DFT results

Formula  Symmetry  Method  Result
Ga4CoRhSc2  Amm2  SG4  unit cell volume (Z = 2) 251.1 Å³
Ti3Sr2NaON5  P4/nmm  DFT-r2SCAN  unit cell volume (Z = 2) 338.2 Å³; volume per atom 14.09 Å³
Ba2MnO4  Pna21  r²SCAN+U  conventional cell volume (Z = 4) 471.5 Å³
Ir3Fe  P4/mmm  PET-OMat-S (machine-learned potential)  cell volume 55.65 Å³; number of atoms in the cell 4; volume per atom 13.91 Å³